When hexagonal SrAl2O4 (P63, hexagonal) (evaluated at temperature T = 300 K) is calculated with r2SCAN, the lattice thermal conductivity within one 100 nm grain (a) is 1.3 W/(m K), the lattice thermal conductivity within one 100 nm grain (b) is 1.3 W/(m K) and the lattice thermal conductivity within one 100 nm grain (c) is 1.9 W/(m K). We ran r²SCAN+U on monoclinic TlCr2SnO8 (C2/m, monoclinic) and found that its volume is 16.1 Å³/atom. When trigonal MnWO4(SeO3) (P-3, trigonal) is calculated with r²SCAN+U+rVV10, the volume is 12.0 Å³/atom. We ran r²SCAN+U+rVV10 shifted to the HSE06 gap on monoclinic KCdTiCl6 (C2/c, monoclinic) and found that its refractive index at long wavelengths is 1.75, its electronic permittivity is 3.05, its refractive index at 589 nm is 1.78, its birefringence at long wavelengths is 0.031, its birefringence at 589 nm is 0.038 and its Abbe number is 26.